Simulation summary

CdCuS₂ (R3m) | DFT (PBE) | cell volume V (hexagonal axes) 258.6 Å³ | number of formula units Z 3
orpiment (arsenic(III) sulfide) | DFT (r2SCAN) | cell volume V (20 atoms) 513.8 Å³ | volume per atom 25.69 Å³
C₁₀H₁₀Br₆IN₂P (C2/m) | PET-MAD-S 1.6+D3(BJ) (machine-learned potential) | cell volume V 959.7 Å³ | number of atoms in the cell 60
NaNbWB₆ (R3m) | DFT (r2SCAN) | cell volume V (hexagonal axes) 243.5 Å³ | number of atoms in the cell 27